crystal  space group  method  pressure coefficient of the band gap dE_g/dP [meV/GPa]  calculated hydrostatic deformation potential of the gap (dE_g/dlnV) [eV]  calculated volume deformation potential of the minimum direct band gap [eV]  bulk modulus −V(∂P/∂V) [GPa]
C17H19NO2  P21  r²SCAN+rVV10  -82.8  0.98  0.82  11.9
HgMgS2  Cm, no. 8  r2SCAN meta-GGA  44.2  -2.58  -2.58  58.5
Ga2S2Se2Zn  C2, no. 5  r2SCAN meta-GGA  75.6  -3.62  -3.62  47.8
ZnPt(CN)6  Fm-3m  r2SCAN meta-GGA  -7.8  0.46  0.86  58.1
AuCuMgO4  Imma, no. 74  r2SCAN meta-GGA  14.1  -0.71  -0.38  50.2
K2AgI3  Pnma  r²SCAN+rVV10  86.6  -1.39  -1.10  16.1
BeCu2GeS4  I-42m, no. 121  r2SCAN meta-GGA  27.3  -2.42  -3.20  88.7
C4H8Br4O2Sn  Pbcn, no. 60  r²SCAN+rVV10  6.6  -0.10  -0.12  15.3
La2HfO5  Cmcm  r2SCAN meta-GGA  2.9  -0.37  0.21  127
AgLaSe4Sr2  P2/m, no. 10  r²SCAN+rVV10  -58.8  3.09  2.37  52.5
C16H20Mo6N6O22Zn  P-1, no. 2  r²SCAN+rVV10  -137  3.69  3.72  27.0
C26H22N4O2  P-1, no. 2  r²SCAN+rVV10  -36.2  0.43  0.35  11.9